DFT results

When ZrPtGa in P-62c is calculated with r2SCAN meta-GGA, the volume of the unit cell is 315.9 Å³ and the number of atoms in the cell is 18.